First-principles data

## tetragonal Ag2 In1 Se4 Te1 in I-4m2
r2SCAN results
resistivity–mean free path product along the worst axis: 125 ×10⁻¹⁶ Ω m²